Calculations on CaZn3 (Pnma) with r²SCAN yield a formation energy of -0.27 eV/atom.